DFT results

crystal & space group & method & result \\
\hline
orthorhombic tridymite (SiO2) & C2221 & PET-OMAD-S (machine-learned potential) & conventional cell volume (Z = 8) 368.3 Å³ \\
BaHf$_2$O$_6$Sr & P4/nbm & DFT (PBE) & conventional cell volume 287.5 Å³; number of atoms in the cell 20 \\